Computed values

According to PET-MAD-S 1.6 (machine-learned potential), Cs5KH4F2 (#12) has a transverse elastic wave velocity in the polycrystal of 1.531 km s⁻¹ and a Debye temperature ΘD from the average sound velocity of 165.2 K. According to PBEsol, YSc3C2 (R-3m) has a transverse elastic wave velocity in the polycrystal of 3.156 km s⁻¹ and a Debye temperature ΘD from the average sound velocity of 395.9 K. According to PBEsol, Hf2TiN (#71) has a transverse elastic wave velocity in the polycrystal of 2.788 km s⁻¹ and a Debye temperature ΘD from the average sound velocity of 367.9 K. According to PET-MAD-S 1.6 (machine-learned potential), Ca2Ag2AlGa5 (Amm2) has a transverse elastic wave velocity in the polycrystal of 2.104 km s⁻¹ and a Debye temperature ΘD from the average sound velocity of 257.3 K. According to HSE06, SrYPtGa (#38) has a transverse elastic wave velocity in the polycrystal of 1.819 km s⁻¹ and a Debye temperature ΘD from the average sound velocity of 203.3 K. At the PET-MAD-S 1.6 (machine-learned potential) level, Ti4RuIrSi4 (#12) shows a transverse elastic wave velocity in the polycrystal of 3.345 km s⁻¹ and a Debye temperature ΘD from the average sound velocity of 454.6 K. According to MACE-MPA-0 (machine-learned potential), NaLi2Zr3Rh3Sn3 (#44) has a transverse elastic wave velocity in the polycrystal of 2.730 km s⁻¹ and a Debye temperature ΘD from the average sound velocity of 351.4 K. At the PBEsol level, Li2TlInI4 (#10) shows a transverse elastic wave velocity in the polycrystal of 1.292 km s⁻¹ and a Debye temperature ΘD from the average sound velocity of 134.7 K.